Ni5 V1 [Cmmm]
functional: PBEsol
unit cell volume: 127.5 Å³
number of formula units Z: 2
volume per atom: 10.62 Å³

Au2 Ba4 S8 Sr1 [I4/mmm]
functional: r2SCAN+D4
unit cell volume: 806.4 Å³
number of formula units Z: 2

Hf1 Pt1 Ru1 Sc1 [F-43m]
functional: SOGGA
unit cell volume: 267.0 Å³
number of atoms in the cell: 16

NaLiZnGeSe4 [I-4]
functional: r2SCAN+rVV10
unit cell volume: 389.0 Å³
number of formula units Z: 2

Nb3VSe8 [Imm2]
functional: rVV10
volume of the conventional unit cell: 543.9 Å³
number of formula units Z: 2
volume per atom: 22.66 Å³

Al4 Ni3 [C2/m]
functional: PBEsol
unit cell volume (14 atoms): 196.4 Å³

Ir8 Mn1 Re1 [P4/m]
functional: MACE-MPA-0 (machine-learned potential)
unit cell volume (10 atoms): 143.4 Å³

Ir2 V5 Zr1 [P-4m2]
functional: PET-MAD-S 1.6 (machine-learned potential)
cell volume V: 117.0 Å³
number of formula units Z: 1

B3 In2 N5 [C2]
functional: LDA
remark: doubtful: it relaxed to a cell whose proportions differ from the given one's by over 8%
cell volume V (20 atoms): 183.5 Å³
volume per atom: 9.174 Å³

β-K2CO3
functional: r2SCAN
volume of the conventional unit cell (24 atoms): 372.0 Å³

YGa2 [P6/mmm]
functional: rSCAN
unit cell volume: 62.34 Å³
number of atoms in the cell: 3

Ba8CdNi7F32 [P1]
functional: r2SCAN+U
volume of the unit cell: 715.7 Å³
number of formula units Z: 1
volume per atom: 14.91 Å³

Al4 Ga3 P6 Sb1 [R3m]
functional: r2SCAN
unit cell volume (hexagonal axes, 42 atoms): 902.5 Å³

Al4 Co1 Cu2 Ir1 [Cmm2]
functional: r2SCAN
unit cell volume (16 atoms): 204.1 Å³
volume per atom: 12.76 Å³

Co7 Nb3 Pt1 Ti1 [R3m]
functional: PBEsol
unit cell volume (hexagonal axes): 454.0 Å³
number of formula units Z: 3

Cd1 Hf1 Ni4 [F-43m]
functional: r2SCAN
unit-cell volume: 315.4 Å³
number of atoms in the cell: 24
volume per atom: 13.14 Å³

Li3In2 [R-3m]
functional: PBEsol
cell volume V (hexagonal axes, 15 atoms): 276.5 Å³

Ge1 Si3 Ti2 [Pmm2]
functional: r2SCAN+SOC
unit cell volume (6 atoms): 86.75 Å³

WZr2TiN4 [P4/mmm]
functional: PBE
volume of the conventional unit cell: 88.35 Å³
number of formula units Z: 1

Rh3 Sn1 [Fmmm]
functional: SOGGA
conventional cell volume: 235.6 Å³
number of formula units Z: 4
volume per atom: 14.73 Å³

Lu2 N1 [P-3m1]
functional: HSE06
unit cell volume: 57.56 Å³
number of formula units Z: 1

Al2 Ga1 N4 Sc1 [Pmm2]
functional: r2SCAN+SOC
unit cell volume: 92.80 Å³
number of formula units Z: 1

Er1 Os3 Si2 [Imma]
functional: PBE
unit cell volume (24 atoms): 387.8 Å³
volume per atom: 16.16 Å³

zinc-blende BAs
functional: r2SCAN
unit cell volume: 109.5 Å³
number of formula units Z: 4
volume per atom: 13.68 Å³

Mg2 N3 Nb1 [Imm2]
functional: r2SCAN
volume of the conventional unit cell: 126.4 Å³
number of atoms in the cell: 12

M-type LuTaO4 [C2/c]
functional: PBE
conventional cell volume (Z = 4): 284.3 Å³
volume per atom: 11.84 Å³

Ir4 La2 P3 Ti1 [P-4m2]
functional: r2SCAN
unit cell volume: 173.7 Å³
number of atoms in the cell: 10

BaSr2MgO [P4/mmm]
functional: SevenNet-0 (machine-learned potential)
unit cell volume (5 atoms): 158.0 Å³

Mg3 Se1 Te2 [P-3m1]
functional: MACE-MPA-0 (machine-learned potential)
unit cell volume (6 atoms): 147.8 Å³

ZnCl2 [I-42d]
functional: PBE+D3
unit-cell volume: 300.7 Å³
number of formula units Z: 4

Mo3 S6 Sn1 Te2 [P3m1]
functional: rev-vdW-DF2
unit cell volume (12 atoms): 248.6 Å³

O2 W1 [Fm-3m]
functional: PBEsol
unit cell volume: 116.5 Å³
number of atoms in the cell: 12
volume per atom: 9.710 Å³